First-principles data

Q: What does r2SCAN+rVV10 give for C15H26O3S (space group P1)?
A: The unit cell volume is 355.9 Å³, the number of formula units Z is 1 and the volume per atom is 7.910 Å³.

Q: What does PBEsol give for rock-salt HfN?
A: The unit cell volume is 90.53 Å³ and the number of formula units Z is 4.

Q: What does r²SCAN give for Na4AlGa3O8 (space group P1)?
A: The unit cell volume (16 atoms) is 206.5 Å³ and the volume per atom is 12.91 Å³.

Task: estimate the Stillinger-Weber (force field) result for HgZnTe2 (space group P-4m2).
Answer: unit cell volume 123.7 Å³ and number of formula units Z 1